Simulation summary

Q: What does r²SCAN on a learned potential's paths give for Sr migration by the vacancy mechanism in SrBi2O6 in P-31m (charge: 2, path: the easiest that leads in all three directions)?
A: The migration barrier Em for 3D percolation is 2.90 eV.

Task: estimate the r²SCAN on a learned potential's paths result for Mg diffusing interstitially in Ga2MgN4Sn in No. 121 (ion charge: 2, path: the easiest that leads in all three directions).
Answer: migration barrier Em for 3D percolation 2.19 eV

Task: estimate the r²SCAN on a learned potential's paths result for migration of the Zn vacancy in zinc tungstate in No. 13 (ion charge: 2, path: the easiest that leads in all three directions).
Answer: migration barrier Em for 3D percolation 2.02 eV